potassium hexatitanate [C2/m] by DFT-HSE06 → calculated minimum direct band gap 4.72 eV, theoretical density 3.00 g cm⁻³, energy above the convex hull of competing phases 32 meV per atom